| formula | symmetry | system | theory | remark | result |
|---|---|---|---|---|---|
| tetragonal lead tellurite | P4<sub>1</sub>, No. 76 | holes | HSE06 + SOC | - | thermoelectric power at 900 K and a carrier density of 1e+18 cm⁻³ 795 μV/K; thermoelectric power at 900 K and a carrier density of 1e+19 cm⁻³ 596 μV/K; thermoelectric power at 900 K and a carrier density of 1e+20 cm⁻³ 398 μV/K; thermoelectric power at 900 K and a carrier density of 1e+21 cm⁻³ 201 μV/K |
| BaAs3 | C2/m | electrons | r2SCAN + SOC | The undoped crystal's own electrons and holes change the coefficient by 10 μV/K or more up to 10²⁰ per cm³ at 300 K, up to 10²⁰ at 600 K and up to 10²⁰ at 900 K, and the second set's often at heavier doping and lower temperature too. Those values, of which some even have their sign reversed, hang on the overlap, and on giving electrons and holes the same relaxation time. r2SCAN can close a real gap | thermoelectric power at 900 K and a carrier density of 1e+18 cm⁻³ -15 μV/K; thermoelectric power at 900 K and a carrier density of 1e+19 cm⁻³ -18 μV/K; thermoelectric power at 900 K and a carrier density of 1e+20 cm⁻³ -46 μV/K; thermoelectric power at 900 K and a carrier density of 1e+21 cm⁻³ -90 μV/K |
| wurtzstannite Cu<sub>2</sub>HgGeS<sub>4</sub> | - | holes | HSE06 + SOC | - | thermoelectric power at 900 K and a carrier density of 1e+18 cm⁻³ 713 μV/K; thermoelectric power at 900 K and a carrier density of 1e+19 cm⁻³ 522 μV/K; thermoelectric power at 900 K and a carrier density of 1e+20 cm⁻³ 327 μV/K; thermoelectric power at 900 K and a carrier density of 1e+21 cm⁻³ 150 μV/K |
| BaBPO5 | P3221 | electrons | HSE06 + SOC | - | thermoelectric power at 900 K and a carrier density of 1e+18 cm⁻³ -543 μV/K; thermoelectric power at 900 K and a carrier density of 1e+19 cm⁻³ -346 μV/K; thermoelectric power at 900 K and a carrier density of 1e+20 cm⁻³ -162 μV/K |
| Ag2CdSiSeS3 | Cm | holes | r2SCAN + SOC | The undoped crystal's own electrons and holes change the coefficient by 10 μV/K or more up to 10¹⁸ per cm³ at 900 K, and the second set's often at heavier doping and lower temperature too. Those values hang on the gap, and on giving electrons and holes the same relaxation time. r2SCAN usually makes a gap too narrow. HSE06 gives these bands a gap of 1.85 eV | thermoelectric power at 900 K and a carrier density of 1e+18 cm⁻³ 711 μV/K; thermoelectric power at 900 K and a carrier density of 1e+19 cm⁻³ 524 μV/K; thermoelectric power at 900 K and a carrier density of 1e+20 cm⁻³ 328 μV/K; thermoelectric power at 900 K and a carrier density of 1e+21 cm⁻³ 146 μV/K |
| anticotunnite lithium oxide | - | holes | HSE06 + SOC | - | thermoelectric power at 900 K and a carrier density of 1e+18 cm⁻³ 843 μV/K; thermoelectric power at 900 K and a carrier density of 1e+19 cm⁻³ 645 μV/K; thermoelectric power at 900 K and a carrier density of 1e+20 cm⁻³ 447 μV/K; thermoelectric power at 900 K and a carrier density of 1e+21 cm⁻³ 255 μV/K |
| orthorhombic Ag<sub>2</sub>MgScF<sub>7</sub> | Imm2, No. 44 | holes | r2SCAN + SOC | The holes are so heavy that they may hop rather than move in bands, which the calculation assumes | thermoelectric power at 900 K and a carrier density of 1e+18 cm⁻³ 832 μV/K; thermoelectric power at 900 K and a carrier density of 1e+19 cm⁻³ 633 μV/K; thermoelectric power at 900 K and a carrier density of 1e+20 cm⁻³ 435 μV/K; thermoelectric power at 900 K and a carrier density of 1e+21 cm⁻³ 233 μV/K |
| CsCl-type barium telluride | - | holes | HSE06 + SOC | - | thermoelectric power at 900 K and a carrier density of 1e+18 cm⁻³ 660 μV/K; thermoelectric power at 900 K and a carrier density of 1e+19 cm⁻³ 463 μV/K; thermoelectric power at 900 K and a carrier density of 1e+20 cm⁻³ 273 μV/K; thermoelectric power at 900 K and a carrier density of 1e+21 cm⁻³ 125 μV/K |